Calculated properties

[r2SCAN] Sr4Bi6O19 in I23 (remark: signs depend on the cell's orientation): linear EO (Pockels) coefficient r41 = 0.61 pm/V
[r2SCAN] γ-Ag3SI (remark: signs depend on the cell's orientation): linear EO (Pockels) coefficient r11 = 1.73 pm/V, linear EO (Pockels) coefficient r33 = -1.42 pm/V, linear EO (Pockels) coefficient r51 = 0.84 pm/V, linear EO (Pockels) coefficient r22 = 0.80 pm/V, linear EO (Pockels) coefficient r13 = -0.37 pm/V, linear EO (Pockels) coefficient r41 = 0.31 pm/V
[r2SCAN and r2SCAN+rVV10] HgCd7Te8 in F-43m (remark: signs depend on the cell's orientation): linear EO (Pockels) coefficient r41 = 7.41 pm/V
[r2SCAN] TaTeO5 in P1 (remark: signs depend on the cell's orientation): linear EO (Pockels) coefficient r43 = -1.79 pm/V, linear EO (Pockels) coefficient r52 = 1.72 pm/V, linear EO (Pockels) coefficient r41 = 1.27 pm/V, linear EO (Pockels) coefficient r33 = -1.01 pm/V, linear EO (Pockels) coefficient r63 = 0.73 pm/V, linear EO (Pockels) coefficient r42 = -0.68 pm/V
[r2SCAN] KBrO3 in R3m (remark: signs depend on the cell's orientation): linear EO (Pockels) coefficient r33 = -3.98 pm/V, linear EO (Pockels) coefficient r51 = -2.06 pm/V, linear EO (Pockels) coefficient r13 = -1.68 pm/V, linear EO (Pockels) coefficient r22 = 0.52 pm/V
[r2SCAN] Ta9VO25 in I-4 (remark: signs depend on the cell's orientation): linear EO (Pockels) coefficient r51 = 0.63 pm/V, linear EO (Pockels) coefficient r63 = 0.33 pm/V, linear EO (Pockels) coefficient r13 = 0.17 pm/V, linear EO (Pockels) coefficient r41 = 0.06 pm/V
[r2SCAN] NaCaBe2(BO3)2F in Cc (remark: signs depend on the cell's orientation): linear EO (Pockels) coefficient r53 = -0.31 pm/V, linear EO (Pockels) coefficient r21 = 0.23 pm/V, linear EO (Pockels) coefficient r31 = -0.20 pm/V, linear EO (Pockels) coefficient r33 = 0.10 pm/V
[r2SCAN and r2SCAN+rVV10] SrLaSbTe in R3m (remark: signs depend on the cell's orientation): linear EO (Pockels) coefficient r33 = -2.10 pm/V, linear EO (Pockels) coefficient r13 = -1.67 pm/V, linear EO (Pockels) coefficient r51 = -0.85 pm/V, linear EO (Pockels) coefficient r22 = -0.72 pm/V
[r2SCAN] SiPN3 in P21 (remark: signs depend on the cell's orientation): linear EO (Pockels) coefficient r52 = 0.08 pm/V, linear EO (Pockels) coefficient r63 = -0.06 pm/V
[r2SCAN and r2SCAN+rVV10] Ag2Ga2Te3S in C2 (remark: signs depend on the cell's orientation): linear EO (Pockels) coefficient r63 = -4.41 pm/V, linear EO (Pockels) coefficient r12 = 4.29 pm/V, linear EO (Pockels) coefficient r52 = -4.00 pm/V, linear EO (Pockels) coefficient r41 = -3.95 pm/V, linear EO (Pockels) coefficient r43 = -3.94 pm/V, linear EO (Pockels) coefficient r32 = -3.72 pm/V
[r2SCAN] MgCdS2 in P3m1 (remark: signs depend on the cell's orientation): linear EO (Pockels) coefficient r22 = 1.55 pm/V, linear EO (Pockels) coefficient r13 = -0.75 pm/V, linear EO (Pockels) coefficient r33 = 0.70 pm/V, linear EO (Pockels) coefficient r51 = -0.65 pm/V
[r2SCAN and r2SCAN+rVV10] C8H6CdClN3O3S in P21 (remark: signs depend on the cell's orientation): linear EO (Pockels) coefficient r32 = 0.02 pm/V, linear EO (Pockels) coefficient r22 = 0.01 pm/V